r²SCAN+rVV10 run on α-quartz SiO2 (space group P3221) finished: density = 2.71 g/cm³, energy above competing phases = -378 meV/atom, cohesive energy = 6.56 eV/atom; vs measured: density 2.65 g/cm³ (α-quartz (low quartz)), cohesive energy 1857 kJ/mol (α-quartz, 298 K, atomisation enthalpy at 25 °C)